formula	space group	system	functional	result
Cs₂KCu₂Cl₆	C2/m, No. 12	-	r2SCAN	mean spins with what they induce (Cu) 0.50 μB
LiScHf₃Te₄Se₄	P3m1, No. 156	-	HSE06	calculated least direct gap 0.79 eV
Pd₇Au₂O₁₀	P-1, No. 2	-	r2SCAN	energy of formation -0.45 eV per atom
Pr5GeSi2	I4/mcm	(110) surface, ending in half a plane of Pr over Pr2Ge2	r2SCAN	work function 2.94 eV